According to DFT-r2SCAN, orthorhombic CoSbS₃ (Pnma) (at T = 300 K) has a κ_L ∥ a (within one 100 nm grain) of 1.1 W/(m·K), a κ_L along b in a single 100 nm grain of 6.4 W/(m·K) and an intragranular κ_lat along the c axis (grain size 100 nm) of 0.90 W/(m·K).

According to DFT-r2SCAN, calcium metagermanate wollastonite (at T = 300 K) has a κ_L ∥ a (within one 100 nm grain) of 2.1 W/(m·K), a κ_L along b in a single 100 nm grain of 2.1 W/(m·K) and an intragranular κ_lat along the c axis (grain size 100 nm) of 1.8 W/(m·K).

According to r2SCAN+rVV10, CrTeSe4 (C2/m) (at 300 K) has a κ_L ∥ a (within one 100 nm grain) of 2.0 W/(m·K), a κ_L along b in a single 100 nm grain of 8.6 W/(m·K) and an intragranular κ_lat along the c axis (grain size 100 nm) of 6.5 W/(m·K).

At the r2SCAN+rVV10 level, monoclinic TeSe₂ (C2) (at T = 300 K) shows a κ_L ∥ a (within one 100 nm grain) of 0.83 W/(m·K), a κ_L along b in a single 100 nm grain of 1.3 W/(m·K) and an intragranular κ_lat along the c axis (grain size 100 nm) of 2.7 W/(m·K).

At the r2SCAN+U level, tetragonal MgMnInO₄ (P4₁22) (at T = 300 K) shows a κ_L ∥ a (within one 100 nm grain) of 5.5 W/(m·K), a κ_L along b in a single 100 nm grain of 5.5 W/(m·K) and an intragranular κ_lat along the c axis (grain size 100 nm) of 4.4 W/(m·K).

According to r2SCAN+rVV10, IrSF (R3m) (at 300 K) has a κ_L ∥ a (within one 100 nm grain) of 21 W/(m·K), a κ_L along b in a single 100 nm grain of 21 W/(m·K) and an intragranular κ_lat along the c axis (grain size 100 nm) of 1.1 W/(m·K).

According to r2SCAN+U, trigonal ZnMnF₆ (P3̄1c) (at T = 300 K) has a κ_L ∥ a (within one 100 nm grain) of 3.2 W/(m·K), a κ_L along b in a single 100 nm grain of 3.2 W/(m·K) and an intragranular κ_lat along the c axis (grain size 100 nm) of 4.6 W/(m·K).

At the r2SCAN+rVV10 level, orthorhombic ordered CdSe₀.₂₅S₀.₇₅ (Pmn2₁) (at T = 300 K) shows a κ_L ∥ a (within one 100 nm grain) of 2.7 W/(m·K), a κ_L along b in a single 100 nm grain of 2.7 W/(m·K) and an intragranular κ_lat along the c axis (grain size 100 nm) of 3.0 W/(m·K).

At the r2SCAN+rVV10 level, monoclinic Pt₂SnS₆ (C2/m) (at T = 600 K) shows a κ_L ∥ a (within one 100 nm grain) of 0.93 W/(m·K), a κ_L along b in a single 100 nm grain of 15 W/(m·K) and an intragranular κ_lat along the c axis (grain size 100 nm) of 7.6 W/(m·K).

At the r2SCAN+rVV10 level, monoclinic Pb₂PdCl₆ (P2₁/c) (at T = 300 K) shows a κ_L ∥ a (within one 100 nm grain) of 0.58 W/(m·K), a κ_L along b in a single 100 nm grain of 0.51 W/(m·K) and an intragranular κ_lat along the c axis (grain size 100 nm) of 0.53 W/(m·K).

At the DFT-r2SCAN level, trigonal NaCaLaH₆ (P3) (at T = 300 K) shows a κ_L ∥ a (within one 100 nm grain) of 1.1 W/(m·K), a κ_L along b in a single 100 nm grain of 1.1 W/(m·K) and an intragranular κ_lat along the c axis (grain size 100 nm) of 3.5 W/(m·K).

According to DFT-r2SCAN, orthorhombic Bi₂O₂(SeO₄) (Ccce) (at T = 300 K) has a κ_L ∥ a (within one 100 nm grain) of 1.8 W/(m·K), a κ_L along b in a single 100 nm grain of 0.86 W/(m·K) and an intragranular κ_lat along the c axis (grain size 100 nm) of 1.7 W/(m·K).

At the r2SCAN+rVV10 level, Rb2CoSe2 (Ibam) (at 300 K) shows a κ_L ∥ a (within one 100 nm grain) of 0.74 W/(m·K), a κ_L along b in a single 100 nm grain of 0.67 W/(m·K) and an intragranular κ_lat along the c axis (grain size 100 nm) of 1.4 W/(m·K).

According to DFT-r2SCAN, Li2Cu2TeO6 (C2/m) (at 300 K) has a κ_L ∥ a (within one 100 nm grain) of 4.3 W/(m·K), a κ_L along b in a single 100 nm grain of 7.0 W/(m·K) and an intragranular κ_lat along the c axis (grain size 100 nm) of 2.4 W/(m·K).

At the DFT-r2SCAN level, tetragonal Hf₂Pt₂InBi (I4̄2d) (at T = 300 K) shows a κ_L ∥ a (within one 100 nm grain) of 4.9 W/(m·K), a κ_L along b in a single 100 nm grain of 4.9 W/(m·K) and an intragranular κ_lat along the c axis (grain size 100 nm) of 4.2 W/(m·K).

According to DFT-r2SCAN, orthorhombic Al₂GeO₅ (Cmcm) (at T = 300 K) has a κ_L ∥ a (within one 100 nm grain) of 6.1 W/(m·K), a κ_L along b in a single 100 nm grain of 5.3 W/(m·K) and an intragranular κ_lat along the c axis (grain size 100 nm) of 6.5 W/(m·K).

According to DFT-r2SCAN, rhombohedral Mg₃B₇O₁₃F (R3c) (at T = 600 K) has a κ_L ∥ a (within one 100 nm grain) of 5.4 W/(m·K), a κ_L along b in a single 100 nm grain of 5.4 W/(m·K) and an intragranular κ_lat along the c axis (grain size 100 nm) of 5.1 W/(m·K).

At the r2SCAN+rVV10 level, rhombohedral CuAlP₂S₆ (R3) (at T = 300 K) shows a κ_L ∥ a (within one 100 nm grain) of 3.9 W/(m·K), a κ_L along b in a single 100 nm grain of 3.9 W/(m·K) and an intragranular κ_lat along the c axis (grain size 100 nm) of 0.67 W/(m·K).

At the r2SCAN+rVV10 level, monoclinic Cs₂Y₂PaSe₆ (C2/m) (at T = 600 K) shows a κ_L ∥ a (within one 100 nm grain) of 0.78 W/(m·K), a κ_L along b in a single 100 nm grain of 0.79 W/(m·K) and an intragranular κ_lat along the c axis (grain size 100 nm) of 0.44 W/(m·K).

At the DFT-r2SCAN level, Na2Cu2TeO6 (C2/m) (at 300 K) shows a κ_L ∥ a (within one 100 nm grain) of 4.4 W/(m·K), a κ_L along b in a single 100 nm grain of 7.5 W/(m·K) and an intragranular κ_lat along the c axis (grain size 100 nm) of 2.8 W/(m·K).

At the r2SCAN+U level, monoclinic SrMo₃O₆(PO₄)₂ (P2₁/m) (at T = 600 K) shows a κ_L ∥ a (within one 100 nm grain) of 0.80 W/(m·K) and an intragranular κ_lat along the c axis (grain size 100 nm) of 1.2 W/(m·K).

According to r2SCAN+rVV10, Nd3AgSiSe7 (P63) (at 300 K) has a κ_L ∥ a (within one 100 nm grain) of 0.97 W/(m·K), a κ_L along b in a single 100 nm grain of 0.97 W/(m·K) and an intragranular κ_lat along the c axis (grain size 100 nm) of 1.8 W/(m·K).

At the r2SCAN+U level, Ba2Fe(BO3)2 (P-1) (at 300 K) shows a κ_L ∥ a (within one 100 nm grain) of 2.3 W/(m·K), a κ_L along b in a single 100 nm grain of 2.1 W/(m·K) and an intragranular κ_lat along the c axis (grain size 100 nm) of 1.4 W/(m·K).

At the DFT-r2SCAN level, orthorhombic CuZnRhO₄ (Imma) (at T = 300 K) shows a κ_L ∥ a (within one 100 nm grain) of 8.5 W/(m·K), a κ_L along b in a single 100 nm grain of 12 W/(m·K) and an intragranular κ_lat along the c axis (grain size 100 nm) of 8.8 W/(m·K).